DFT results

triclinic Ca(IO<sub>3</sub>)(OH) (space group #1) was studied in r2SCAN+rVV10, where its E<sub>form</sub> equals -1.44 eV per atom.
monoclinic Cs<sub>5</sub>GdS<sub>4</sub> (space group #15) was studied in PBE, where its E<sub>form</sub> equals -1.34 eV per atom.
TiMoSn (space group Pnma) was studied in r2SCAN, where its E<sub>form</sub> equals -0.11 eV per atom.
rhombohedral SrSnN<sub>2</sub> (space group #166) was studied in r2SCAN+rVV10, where its E<sub>form</sub> equals -0.51 eV per atom.
Within rSCAN, cubic Rb<sub>3</sub>KF<sub>4</sub> (space group #221) is found to have an E<sub>form</sub> of -2.85 eV per atom.
orthorhombic K<sub>2</sub>Zn<sub>2</sub>Te<sub>3</sub> (space group #38) was studied in r2SCAN, where its E<sub>form</sub> equals -0.80 eV per atom.
monoclinic Lu<sub>3</sub>In<sub>2</sub>Ga<sub>7</sub>O<sub>18</sub> (space group #8) was studied in r2SCAN, where its E<sub>form</sub> equals -2.46 eV per atom.
tetragonal ScAg<sub>2</sub> (space group #139) was studied in r2SCAN, where its E<sub>form</sub> equals -0.30 eV per atom.
Within HSE06, cubic BaSrTc<sub>2</sub>O<sub>6</sub> (space group #225) is found to have an E<sub>form</sub> of -2.26 eV per atom.
Within LDA, monoclinic palladium(II) chloride (PdCl<sub>2</sub>) (space group #15) (remark: doubtful: it includes the strain energy of another functional's geometry) is found to have an E<sub>form</sub> of -0.61 eV per atom. When PdCl2 (phase not stated) is measured, the formation enthalpy is -180 kJ/mol (298 K).
Within optB86b-vdW, trigonal Ca<sub>2</sub>PdBr<sub>2</sub> (space group #164) is found to have an E<sub>form</sub> of -1.40 eV per atom.
tetragonal Li<sub>2</sub>ZnSnS<sub>4</sub> (space group #82) was studied in PBE, where its E<sub>form</sub> equals -0.92 eV per atom.
Within r2SCAN, KPt(CN)3 (space group C2) is found to have an E<sub>form</sub> of -0.12 eV per atom.
Within PBE, tetragonal Ca<sub>2</sub>As (space group #139) is found to have an E<sub>form</sub> of -0.95 eV per atom.
tetragonal TaMo<sub>2</sub> (space group #139) was studied in r2SCAN, where its E<sub>form</sub> equals -0.18 eV per atom.
tetragonal FePt<sub>2</sub>Ni (space group #123) was studied in rSCAN (remark: doubtful: it includes the strain energy of another functional's geometry), where its E<sub>form</sub> equals -0.29 eV per atom.
Within r2SCAN, NaLiWO4 (space group Imma) is found to have an E<sub>form</sub> of -2.35 eV per atom.
Li9Y (space group P4/nmm) was studied in r2SCAN, where its E<sub>form</sub> equals 0.02 eV per atom.
cubic V<sub>3</sub>Re<sub>4</sub>Si (space group #229) was studied in r2SCAN, where its E<sub>form</sub> equals -0.38 eV per atom.
Within r2SCAN+rVV10, monoclinic Na<sub>2</sub>Mg<sub>3</sub>C<sub>6</sub>Cl<sub>8</sub> (space group #12) is found to have an E<sub>form</sub> of -1.48 eV per atom.
Within r2SCAN, trigonal Sn<sub>2</sub>Te (space group #164) (spin-paired calculation) is found to have an E<sub>form</sub> of 0.01 eV per atom.
Within PET-OMat-S (machine-learned potential), Na5LiS3 (space group Imm2) is found to have an E<sub>form</sub> of -1.10 eV per atom.
rhombohedral Li<sub>2</sub>Cd<sub>2</sub>Al (space group #166) was studied in r2SCAN, where its E<sub>form</sub> equals -0.19 eV per atom.
hexagonal K<sub>5</sub>Na (space group #194) was studied in r2SCAN, where its E<sub>form</sub> equals 0.03 eV per atom.